Calculated properties

| Crystal | Symmetry | Method | Result |
|---|---|---|---|
| V2PdPt | Cmmm | DFT (r2SCAN) | minimum Pd–Pt interatomic distance 2.71 Å; NN V–V separation 2.71 Å |
| W2MnFe3 | R-3m, no. 166 | DFT (r2SCAN) | NN Fe–Fe separation 2.37 Å; minimum Mn–Fe interatomic distance 2.41 Å; minimum W–Mn interatomic distance 2.78 Å |
| Sc8AsP3Se4 | R-3m, no. 166 | DFT (r2SCAN) | minimum Sc–P interatomic distance 2.61 Å; minimum Sc–As interatomic distance 2.66 Å; minimum Sc–Se interatomic distance 2.76 Å |
| BaAgCr2O8 | P-1, no. 2 | DFT (r2SCAN) | minimum Cr–O interatomic distance 1.62 Å; minimum Ag–O interatomic distance 2.14 Å; minimum Ba–O interatomic distance 2.86 Å |
| Sr2RuAuN | P4/mmm, no. 123 | DFT (r2SCAN) | minimum Ru–N interatomic distance 1.89 Å; minimum Sr–N interatomic distance 2.70 Å; minimum Sr–Au interatomic distance 3.29 Å |
| V4W3Al | Pmmm, no. 47 | DFT (r2SCAN) | minimum V–W interatomic distance 2.61 Å; minimum V–Al interatomic distance 2.65 Å |
| MoCo2Ni | I4/mmm, no. 139 | DFT (r2SCAN) | minimum Co–Ni interatomic distance 2.50 Å; minimum Mo–Co interatomic distance 2.50 Å |
| AgSO4·H2O | P-1, no. 2 | DFT (r2SCAN) | minimum H–O interatomic distance 0.99 Å; minimum S–O interatomic distance 1.46 Å; minimum Ag–O interatomic distance 2.14 Å |
| Ag3InTiS4 | P-43m, no. 215 | r2SCAN+rVV10 | minimum Ti–S interatomic distance 2.30 Å; minimum Ag–S interatomic distance 2.54 Å; minimum In–S interatomic distance 2.96 Å |
| Ti2Pd4Cu3 | C2/m, no. 12 | DFT (r2SCAN) | NN Cu–Cu separation 2.62 Å; minimum Ti–Pd interatomic distance 2.62 Å; minimum Pd–Cu interatomic distance 2.63 Å |
| TlBiGeS4 | P2_1/c, no. 14 | r2SCAN+rVV10 | minimum Ge–S interatomic distance 2.20 Å; minimum Bi–S interatomic distance 2.76 Å; minimum Tl–S interatomic distance 3.19 Å |
| YAgBi2 | P4/nmm, no. 129 | r2SCAN+rVV10 | minimum Ag–Bi interatomic distance 2.96 Å; NN Bi–Bi separation 3.15 Å; minimum Y–Bi interatomic distance 3.24 Å |